SrLu2H4O2 (space group I4/mmm)
functional: r2SCAN, averaged at 300 K, over all directions
average hole effective mass: 0.43 m₀